Simulation summary

formula; space group; method; Pa–O nearest-neighbor distance [Å]; Tm–O nearest-neighbor distance [Å]; Ca–O nearest-neighbor distance [Å]
PaTmCa₂O₆; R3; r²SCAN; 2.17; 2.20; 2.33